DFT results

According to RPA@r2SCAN, CdSnF6 [P312] has an enthalpy of formation of -2.54 eV atom⁻¹. At the DFT (r2SCAN) level, SrCaMg2In2 [P-3m1] shows an abs. cross section per particle volume (small sphere in water, 400–700 nm) of 21 μm²/μm³ and an abs. cross section per particle volume (small sphere in water, 700–1350 nm) of 6.1 μm²/μm³. At the DFT (r2SCAN) level, the ordered HgGe$_{0.5}$Si$_{0.5}$P$_2$(001) surface [I$\bar{4}$] (a half layer of P termination above HgSi and, on the other side, a half layer of P termination above HgGe) shows a mean surface energy γ of 0.81 J/m² and a mean tensile surface stress averaged over in-plane directions of 1.2 N/m. According to DFT (r2SCAN), CaZrIr$_4$Si$_4$ (calcium zirconium iridium silicide) [P4/mmm] has a magnitude of C$_Q$(Zr) of 10.4 MHz and a highest ν$_{NQR}$(Zr) of 3.13 MHz. At the DFT (r2SCAN) level, FeCo$_2$Sn intermetallic [P4/mmm] shows an enthalpy of formation of -0.01 eV atom⁻¹. At the DFT (r2SCAN) level, Ca$_6$Au$_2$S (calcium gold sulfide) [P2$_1$/c] shows an enthalpy of formation of -0.91 eV atom⁻¹. According to hybrid DFT (HSE06), Ba2AuN [R-3m] has a calculated lowest direct bandgap of 1.10 eV, a calculated band gap with SOC of 0.95 eV and a calculated direct band gap with SOC of 1.01 eV. At the DFT (r2SCAN) level, AlInGa4P2As4 [C222] shows an electron effective mass of 0.09 m0.